Calculated properties

ScAsSe3 (P2_1/m, #11) by WC → formation energy per atom -0.90 eV/atom
SrNa2SeS (C2/m, #12) by r²SCAN → formation energy per atom -1.71 eV/atom
LiMnTiF6 (P321, #150) by r2SCAN+U → formation energy per atom -3.35 eV/atom
ScI2Cl (C2/m, #12) by r2SCAN+rVV10 → formation energy per atom -1.77 eV/atom
MgSnF6 (Fm-3m) by LAK → formation energy per atom -3.27 eV/atom
Mg2CdO3 (P-3m1, #164) by r²SCAN → formation energy per atom -2.35 eV/atom
Ba2RhIn2 (C2/m, #12) by r²SCAN → formation energy per atom -0.51 eV/atom
Li6OTe2 (P-3m1, #164) by SevenNet-l3i5 (machine-learned potential) → formation energy per atom -1.23 eV/atom
KGaF4 (Cmcm, #63) by r²SCAN → formation energy per atom -3.03 eV/atom
Cd2Zn5Se7 (R3m, #160) by PBEsol → formation energy per atom -0.62 eV/atom
SiTe2 (I-42d, #122) by RPA@r2SCAN → formation energy per atom -0.09 eV/atom
Ca2MgAl2Si3O12 (P1, #1) by r²SCAN → formation energy per atom -3.24 eV/atom